{"formula": "PbI2", "sg": "P63/mmc", "case": "temperature: 600, bands: hse06, carriers: holes, doping: 19", "xc": "perturbation theory (r²SCAN)", "electronic relative permittivity ε_el provided to AMSET": 5.5}
{"formula": "AgCuZn2Au2Si2Te8", "sg": "P-4", "case": "temperature: 600, bands: hse06, carriers: holes, doping: 19", "xc": "perturbation theory (r²SCAN)", "electronic relative permittivity ε_el provided to AMSET": 12.0}
{"formula": "SrCdO2", "sg": "R-3m", "case": "temperature: 600, bands: hse06, carriers: holes, doping: 21", "xc": "perturbation theory (r²SCAN)", "electronic relative permittivity ε_el provided to AMSET": 4.3}